First-principles data

- Ba₄In₃ [C2/c, no. 15]: DFT-r2SCAN average Ba Bader charge 0.96 e, average In Bader charge -1.28 e
- Y₂Co₃Ga₅ [Ibam, no. 72]: DFT-r2SCAN average Y Bader charge 1.67 e, average Co Bader charge -0.57 e, average Ga Bader charge -0.32 e
- C₂₈H₃₀N₄NiO₈ [P1̄, no. 2]: r²SCAN+rVV10 average N Bader charge -1.33 e, average H Bader charge 0.20 e, average Ni Bader charge 1.33 e, average C Bader charge 0.29 e, average O Bader charge -1.26 e
- NiIr₂Ge₄ [C2/m, no. 12]: DFT-r2SCAN average Ni Bader charge -0.20 e, average Ir Bader charge -0.77 e, average Ge Bader charge 0.44 e
- K₂InBiO [P2₁/m, no. 11]: r²SCAN+rVV10 average K Bader charge 0.79 e, average In Bader charge 0.70 e, average Bi Bader charge -0.92 e, average O Bader charge -1.36 e
- FrRuCl6 [R-3m]: r²SCAN+rVV10 average Fr Bader charge 0.92 e, average Ru Bader charge 1.59 e, average Cl Bader charge -0.42 e
- C₂₄H₁₂N₂S₂ [P1̄, no. 2]: r²SCAN+rVV10 average C Bader charge 0.04 e, average H Bader charge 0.07 e, average N Bader charge -1.26 e, average S Bader charge 0.34 e
- CuAu-ordered Ga2AsP [P-4m2]: DFT-r2SCAN average Ga Bader charge 0.84 e, average As Bader charge -0.78 e, average P Bader charge -0.90 e
- Nb2RhTe6 [C2/m]: r²SCAN+rVV10 average Rh Bader charge -0.18 e, average Nb Bader charge 1.10 e, average Te Bader charge -0.34 e
- RhClF₈ [P1̄, no. 2]: r²SCAN+rVV10 average Rh Bader charge 2.27 e, average Cl Bader charge 1.44 e, average F Bader charge -0.46 e
- Li₂LaAlH₈ [P1̄, no. 2]: DFT-r2SCAN average Li Bader charge 0.88 e, average La Bader charge 1.88 e, average Al Bader charge 2.34 e, average H Bader charge -0.75 e
- La₂Pd₃GaAl₄ [P4̄m2, no. 115]: DFT-r2SCAN average La Bader charge 1.53 e, average Pd Bader charge -2.34 e, average Ga Bader charge -1.20 e, average Al Bader charge 1.29 e
- C₆H₁₄Mo₂N₂O₈S₄Zn [P2₁, no. 4]: r²SCAN+rVV10 average S Bader charge -0.60 e
- Li₂SeCl₆ [R3̄, no. 148]: r²SCAN+rVV10 average Li Bader charge 0.91 e, average Se Bader charge 1.28 e, average Cl Bader charge -0.52 e
- Ti₆Co₂Zn [Immm, no. 71]: DFT-r2SCAN average Ti Bader charge 0.91 e, average Co Bader charge -1.96 e, average Zn Bader charge -1.56 e
- Sc₂Ni₂Sn [Cmmm, no. 65]: DFT-r2SCAN average Sc Bader charge 1.53 e, average Ni Bader charge -1.07 e, average Sn Bader charge -0.92 e
- AuInZrTe₃ [P2₁/m, no. 11]: r²SCAN+rVV10 average Au Bader charge -0.38 e, average In Bader charge 0.58 e, average Zr Bader charge 1.76 e, average Te Bader charge -0.65 e
- K₂CaCu₆O₂(AsO₄)₄ [C2, no. 5]: r²SCAN+U average K Bader charge 0.89 e, average Ca Bader charge 1.67 e, average Cu Bader charge 1.24 e, average As Bader charge 2.79 e, average O Bader charge -1.23 e
- Rb₂GeBr₂Cl₄ [I4/mmm, no. 139]: r²SCAN+rVV10 average Rb Bader charge 0.87 e, average Ge Bader charge 1.79 e, average Br Bader charge -0.53 e, average Cl Bader charge -0.62 e
- Ag₂MoO₅ [C2/c, no. 15]: DFT-r2SCAN average Ag Bader charge 1.05 e, average Mo Bader charge 2.70 e, average O Bader charge -0.96 e
- Sc₄Pd₃Pt [R3̄m, no. 166]: DFT-r2SCAN average Sc Bader charge 1.62 e, average Pd Bader charge -1.49 e, average Pt Bader charge -2.02 e
- La4InGa3 [R-3m]: DFT-r2SCAN average La Bader charge 1.20 e, average In Bader charge -1.05 e, average Ga Bader charge -1.25 e
- CuGaTeSe [Cc]: r²SCAN+rVV10 average Cu Bader charge 0.31 e, average Ga Bader charge 0.86 e, average Te Bader charge -0.44 e, average Se Bader charge -0.73 e
- C₁₆H₁₆O₂ [P2₁/c, no. 14]: r²SCAN+rVV10 average C Bader charge 0.10 e, average H Bader charge 0.05 e, average O Bader charge -1.18 e
- TiFe₅ [Cmmm, no. 65]: DFT-r2SCAN average Ti Bader charge 1.23 e, average Fe Bader charge -0.25 e
- stannite Cu₂CdSnTe₄: r²SCAN+rVV10 average Cu Bader charge 0.22 e, average Cd Bader charge 0.56 e, average Sn Bader charge 0.76 e, average Te Bader charge -0.44 e
- Ca₃Ga₂Si [Pnma, no. 62]: DFT-r2SCAN average Ca Bader charge 1.33 e, average Ga Bader charge -1.36 e, average Si Bader charge -1.28 e
- CuSO4 [P-1]: r²SCAN+U average Cu Bader charge 1.34 e, average S Bader charge 4.09 e, average O Bader charge -1.36 e
- MgMn₅Ti(PO₄)₆ [P1, no. 1]: r²SCAN+U average Mg Bader charge 1.78 e, average Mn Bader charge 1.76 e, average Ti Bader charge 2.48 e, average P Bader charge 3.89 e, average O Bader charge -1.52 e
- Zr₄InSbN₂ [P6̄m2, no. 187]: DFT-r2SCAN average Zr Bader charge 1.54 e, average In Bader charge -1.00 e, average Sb Bader charge -1.17 e, average N Bader charge -1.99 e
- Zn₄MnS₅ [P3m1, no. 156]: DFT-r2SCAN average Zn Bader charge 0.97 e, average Mn Bader charge 1.22 e, average S Bader charge -1.02 e
- Mn2NiSn3 [Cmmm]: DFT-r2SCAN average Mn Bader charge 0.34 e, average Ni Bader charge -0.43 e, average Sn Bader charge -0.09 e